First-principles data

Task: estimate the r²SCAN result for BaCaPb4 in Pnma (+3% biaxial strain in the (010) plane).
Answer: maximum distance from Ca to its first-shell neighbors 3.913 Å and out-of-plane strain normal to (010) -2.222 %